Computed values

Task: estimate the DFT (r2SCAN) result for AlBeH$_5$ (space group P2$_1$) (remark: the crystal is unstable).
Answer: energy required to liberate one H$_2$ molecule 0.12 eV per molecule